Calculated properties

| Compound | Symmetry | Case | Method | Lowest barrier to long-range interstitial Cu migration with the HSE06 hybrid functional [eV] |
|---|---|---|---|---|
| Ho2Ge2O7 | Fd-3m | ion: Cu, by: interstitial, directions: 1 | a search for hops corrected in HSE06 (with a learned potential, which alone relaxed some or all structures) | 2.09 |